Simulation summary

r²SCAN + spin-orbit coupling gives LaAgPb in P63mc (remark: The undoped crystal's own electrons and holes change the coefficient by 10 μV/K or more up to 10²⁰ per cm³ at 300 K, up to 10²⁰ at 600 K and up to 10²⁰ at 900 K, and the second set's often at heavier doping and lower temperature too. Those values, of which some even have their sign reversed, hang on the overlap, and on giving electrons and holes the same relaxation time. r2SCAN can close a real gap) a undoped conductivity over relaxation time (a, 300 K) of 23 ×10¹⁸ per Ω m s, a undoped conductivity over relaxation time (a, 600 K) of 24 ×10¹⁸ per Ω m s, a undoped conductivity over relaxation time (a, 900 K) of 27 ×10¹⁸ per Ω m s, a undoped conductivity over relaxation time (c, 300 K) of 7.6 ×10¹⁸ per Ω m s, a undoped conductivity over relaxation time (c, 600 K) of 9.4 ×10¹⁸ per Ω m s and a undoped conductivity over relaxation time (c, 900 K) of 13 ×10¹⁸ per Ω m s.
r²SCAN predicts that CoPt in Cmcm, No. 63 has a unscreened plasma energy of free electrons of 5.97 eV, a least unscreened plasma energy over polarisations of 5.07 eV, a plasmonic quality −ε1/ε2 at 633 nm of 0.34, a sunlight absorbed by an opaque piece of 32 %, a daylight through a 10 nm film of 15 % and a width of hyperbolic range of 0.00 eV.
r²SCAN + spin-orbit coupling predicts that LaYO2Te in I4mm, No. 107 has a undoped Seebeck coefficient (900 K) of 771 μV/K.
HSE06 + spin-orbit coupling predicts that n-type carriers in Al3AsTe3 in Cm, No. 8 has a highest power factor over relaxation time (with a coefficient of at least 100 microvolt per K, 300 K) of 10 ×10¹⁰ W/(m K² s).
r²SCAN+U predicts that AlTi2O5 in Cmcm, No. 63 has an elastic constant (C44) of 79.8 GPa, an elastic constant (C55) of 107 GPa and an elastic constant (C66) of 48.7 GPa.
GGA-PBEsol gives TaVMo2 in C2/m a lowest optical phonon at the zone centre (negative if imaginary) of 154.9 cm⁻¹, an electron-phonon coupling constant λ of 0.336 and an electrons' mean free path at 300 K of 11.03 nm.
r²SCAN+rVV10 predicts that C2H7N3S in P21/c, No. 14 has a distance to the next valence band of 0.00 eV.
r²SCAN predicts that Ta4VW5 in P4/mmm, No. 123 has an interband ε2 (3 eV) of 18 and an interband ε2 (5 eV) of 22.
TASK gives B5PAs3Sb in R3m (+1% biaxial strain in the (0001) plane) a theoretical smallest direct gap of 1.685 eV.
r²SCAN shifted to the HSE06 gap predicts that LaNiN3 in C2/m has a theoretical onset above band gap of 0.47 eV, an onset of direct absorption at 10 per μm of 1.68 eV, a direct absorption at 589 nm of 8.2 per μm and an efficiency of an ideal solar cell 0.5 μm thick by direct absorption of 19.9 %.
r²SCAN predicts that Nb4GaC2As in P-6m2 has a plasma frequency of 4.25 eV, a rms Fermi velocity of 5.50 ×10⁵ m/s, a resistivity times mean free path of 15.9 ×10⁻¹⁶ Ω m², a lowest plasma frequency of 2.33 eV, a highest plasma frequency of 4.93 eV and a resistivity times mean free path along best axis of 12.0 ×10⁻¹⁶ Ω m².
r²SCAN with HSE06 band edges predicts that Bi vacancy in BaBi2B4O10 in P21/c (site 4e at 0.27 0.65 0.63, in the growth that favours it most) has a formation energy with Fermi level at valence band top (charge -3) of 9.48 eV.
r²SCAN predicts that TeOF2 in P21, No. 4 has a refractive indices for light polarised (at θ = 21° from z and φ = 180° from x) of 1.776, a refractive indices for light polarised (at θ = 69° from z and φ = 0° from x) of 1.806 and a refractive indices for light polarised (along b) of 1.821.
r²SCAN predicts that Pd4Pt3Ag in C2/m has a mean Bader basin volume (Pd) of 14.5 Å³, a mean Bader basin volume (Pt) of 16.7 Å³ and a mean Bader basin volume (Ag) of 14.4 Å³.
r²SCAN predicts that the (210) facet of ordered Hf0.25Zr0.75N in Pm-3m, No. 221 (outermost layer half a layer of Zr2N2, subsurface HfZrN2) has a work function of 2.7 eV.
r²SCAN predicts that Ba2Ni3Si5 in Ibam, No. 72 has a resistivity times mean free path along worst axis of 203 ×10⁻¹⁶ Ω m².
r²SCAN+U gives Al2Ti3O5 in P-1, No. 2 a largest atomic moment of 0.91 μB and a magnetisation of 0.00 T.
r²SCAN gives Ba2Mg17 in R-3m, No. 166 a highest mode slope of 12.1 cm-1/GPa, a highest mode Gruneisen parameter of 1.38, a least Gruneisen parameter of modes from 50 cm-1 of 0.5 and a bulk modulus of 32 GPa.
HSE06 gives a pair made of Na at an interstitial site and a substitutional Ga dopant in diamond cubic Si (remark: shallow levels aren't counted) an only stable charge of 0 e.
r²SCAN+rVV10 gives P4132 Nb3Al2C(100) on Fm-3m Al(100) a work of separation of 3.21 J/m², a shortest distance across of 1.96 Å and a contact potential of -0.44 eV.
r²SCAN+D4 gives SiC2N4 in Pn-3m (at 1 GPa) a lowest optical phonon at the zone centre (negative if imaginary) of -107.6 cm⁻¹, a mean electronic relative permittivity of 2.477, a long-wavelength refractive index (mean over directions) of 1.574 and a birefringence (extraordinary less ordinary index) of 0.000.
r²SCAN predicts that Ac4PdO7 in C2/m has an energy above hull of 0.0 meV/atom, a cohesive energy of 6.31 eV/atom, a density of 9.16 g/cm³ and a formation energy with spin-orbit coupling of -3.136 eV/atom.
r²SCAN+rVV10 gives the (10-1) facet of SnSbBS4 in P21, No. 4 (outermost layer Sn, subsurface S, from the bulk band edges) a surface electron affinity of 3.7 eV.
r²SCAN gives CoPt8Cu2 in C2/m, No. 12 a magnetisation of 0.25 T and a spin polarisation at Fermi level of -15 %.